First-principles data

## Zn$_2$Au$_4$Mg$_3$ [C2/m]
r2SCAN meta-GGA results
bare plasma frequency ω$_{pl}$: 7.15 eV
√⟨v_F²⟩: 11.2 ×10⁵ m/s
resistivity–mean free path product (ρλ): 11.2 ×10⁻¹⁶ Ω m²
lowest Drude plasma frequency: 6.64 eV
maximum plasma frequency: 7.55 eV
ρλ along the most favorable axis: 10.1 ×10⁻¹⁶ Ω m²